Q: What does r²SCAN give for inverse spinel magnesium gallate in No. 91?
A: The elastic stiffness constant C11 is 350 GPa, the elastic stiffness constant C12 is 91.6 GPa, the elastic stiffness constant C13 is 151 GPa, the elastic stiffness constant C33 is 290 GPa, the elastic stiffness constant C44 is 130 GPa and the elastic stiffness constant C66 is 70.1 GPa.

Q: What does r²SCAN give for La₄NS₃ in No. 65?
A: The elastic stiffness constant C44 is 35.1 GPa, the elastic stiffness constant C55 is 83.6 GPa and the elastic stiffness constant C66 is 34.1 GPa.

Q: What does r2SCAN+rVV10 give for C₂₉H₃₃BNO₂P in No. 1?
A: The elastic stiffness constant C24 is -0.7 GPa, the elastic stiffness constant C25 is -1.7 GPa, the elastic stiffness constant C26 is 0.7 GPa, the elastic stiffness constant C34 is -0.7 GPa, the elastic stiffness constant C35 is -1.4 GPa and the elastic stiffness constant C36 is -0.8 GPa.

Task: estimate the r²SCAN result for TiSc₃C₂Se₂ in No. 156.
Answer: elastic stiffness constant C11 258 GPa, elastic stiffness constant C12 70.8 GPa, elastic stiffness constant C13 70.6 GPa, elastic stiffness constant C33 270 GPa, elastic stiffness constant C44 99.9 GPa and elastic stiffness constant C14 3.5 GPa

Task: estimate the r2SCAN+U result for MgFeVP₄O₁₄ in No. 1.
Answer: elastic stiffness constant C24 5.8 GPa, elastic stiffness constant C25 5.2 GPa, elastic stiffness constant C26 -9.8 GPa, elastic stiffness constant C34 -3.3 GPa, elastic stiffness constant C35 5.2 GPa and elastic stiffness constant C36 -23.0 GPa

Task: estimate the r2SCAN+rVV10 result for Pb₆MoO₁₂B₂ in No. 63.
Answer: elastic stiffness constant C44 28.0 GPa, elastic stiffness constant C55 5.6 GPa and elastic stiffness constant C66 10.1 GPa

Task: estimate the r²SCAN result for Mn3Al2B2 in Cmmm.
Answer: elastic stiffness constant C11 283 GPa, elastic stiffness constant C12 89.2 GPa, elastic stiffness constant C13 75.0 GPa, elastic stiffness constant C22 198 GPa, elastic stiffness constant C23 78.3 GPa and elastic stiffness constant C33 144 GPa

Q: What does r²SCAN give for Al₄Pt₃La₂Si₂ in No. 65?
A: The elastic stiffness constant C11 is 173 GPa, the elastic stiffness constant C12 is 101 GPa, the elastic stiffness constant C13 is 83.8 GPa, the elastic stiffness constant C22 is 195 GPa, the elastic stiffness constant C23 is 83.4 GPa and the elastic stiffness constant C33 is 176 GPa.